{"formula": "Ni7SnP2", "sg": "No. 139", "xc": "r2SCAN", "E_above_hull [meV/atom]": 6, "cohesive energy [eV atom⁻¹]": 4.67, "N(EF) [per eV per atom]": 0.58, "Sommerfeld parameter γ from the bare DOS at EF [mJ/(mol K²)]": 13.7, "crystal density [g/cc]": 8.17, "ΔHf (incl. SOC) [eV atom⁻¹]": -0.404}
{"formula": "Ag6NiCl12", "sg": "R-3", "xc": "r2SCAN+U+rVV10", "E_above_hull [meV/atom]": 44, "N(EF) [per eV per atom]": 0.45, "Sommerfeld parameter γ from the bare DOS at EF [mJ/(mol K²)]": 20.3, "crystal density [g/cc]": 4.45}
{"formula": "Sr2La3CoFe4O15", "sg": "No. 160", "xc": "r2SCAN+U", "E_above_hull [meV/atom]": 23, "N(EF) [per eV per atom]": 0.04, "Sommerfeld parameter γ from the bare DOS at EF [mJ/(mol K²)]": 2.5, "crystal density [g/cc]": 6.41}
{"formula": "La4AuZn3", "sg": "No. 123", "xc": "r2SCAN", "E_above_hull [meV/atom]": 11, "cohesive energy [eV atom⁻¹]": 3.41, "N(EF) [per eV per atom]": 0.90, "Sommerfeld parameter γ from the bare DOS at EF [mJ/(mol K²)]": 17.04, "crystal density [g/cc]": 7.42, "ΔHf (incl. SOC) [eV atom⁻¹]": -0.465}